Rb2W2O7 [Pbam] was studied in hybrid DFT (HSE06), where its calculated direct gap Eg^dir equals 4.21 eV, its calculated band gap with SOC equals 3.33 eV and its calculated direct band gap with SOC equals 4.12 eV.
Within DFT (r2SCAN), monoclinic Ni2AlSi [P21] is found to have an average Ni Bader charge of -1.06 e, an average Al Bader charge of 2.03 e and an average Si Bader charge of 0.09 e.
Within DFT (PBEsol), tetragonal K2NiBr4 [I4/mmm] is found to have a density of states within about 0.2 eV of the Fermi energy of 0.269 states/eV per atom, a spin polarisation near the Fermi level of 17.29 % and a highest spin magnetic moment among all atomic sites of 0.372 μ_B.
Within DFT (r2SCAN), hexagonal Ti3Ni3Pd [P63/m] is found to have a ΔEf of -0.4 eV per atom.
YFe2In [Pmma] was studied in DFT (r2SCAN), where its site-resolved magnetic moment (Y) equals -0.17 μ_B and its site-resolved magnetic moment (In) equals -0.05 μ_B.
orthorhombic SrMgZn2F8 [Cmmm] was studied in DFT (r2SCAN), where its hull distance equals 78 meV/atom, its cohesive energy Ec equals 4.36 eV per atom and its density equals 4.19 g/cm^3.
Within DFT (r2SCAN), a randomly mixed alloy of MgTi0.375Ge0.625O3 [R-3] is found to have a mean Ti–O NN distance of 1.97 Å and a mean Ge–O NN distance of 1.91 Å.
tetragonal Tm10S19 [P42/n] was studied in DFT (r2SCAN) (remark: 4f levels left out), where its bandgap pressure coefficient αP equals -29.3 meV/GPa, its calculated hydrostatic deformation potential of the gap (dE_g/dlnV) equals 2.78 eV, its calculated direct band gap deformation potential ∂Eg,dir/∂ln V equals 2.47 eV and its hydrostatic bulk modulus equals 94.6 GPa.
orthorhombic Li5SbS3I2 [Pnnm] was studied in DFT (r2SCAN), where its ΔEf equals -1.2 eV per atom.
Within DFT (r2SCAN), rhombohedral Zn3MnCr8Se16 [R3m] is found to have an electron band mass of 0.61 m_0.
Within DFT (r2SCAN), Hf4FeSi [P4/mcc] is found to have a plasma frequency ωp of 2.54 eV, a Fermi-surface rms average of vF of 2.91 ×10⁵ m/s, a ρλ of 25.6 ×10⁻¹⁶ Ω m², a smallest principal plasma frequency of 1.96 eV, an ωp,max of 3.41 eV and an electrical resistivity times electron mean free path (ρ·λ) for transport along the best axis of 16.2 ×10⁻¹⁶ Ω m².
Tl2VBr5 [Cmcm] was studied in r2SCAN+U+rVV10, where its me* (DOS) equals 15 m_0, its effective density of states for electrons at room temperature equals 1.5e+21 cm⁻³, its CB1–CB2 separation within the CBM spin channel equals 0.00 eV, its mh* equals 2.3 m_0, its hole density-of-states effective mass equals 2.8 m_0 and its VB effective density of states at room temperature equals 1.2e+20 cm⁻³.
Within DFT (r2SCAN), rhombohedral LaMgPdCu [R3m] is found to have a real permittivity ε′ at 633 nm of -6.1 and an imaginary permittivity ε″ at 633 nm of 12.
Within r2SCAN+rVV10 with HSE06 band edges, Se vacancy in HgZn3Se4 [Pmn21] (site 2a at 0 0.16 0.4) (remark: further charges may be stable) is found to have a trap level Et − Ev (2+/0) of 0.50 eV and a trap depth Ec − Et (2+/0) of 1.19 eV.
Within DFT (r2SCAN), tetragonal Co3RuIr4 [P4/mmm] is found to have a net spin moment of 0.3 μB per atom.
Within HLE17, ilmenite-type zinc metagermanate [R-3] is found to have a calculated bandgap energy of 3.3 eV.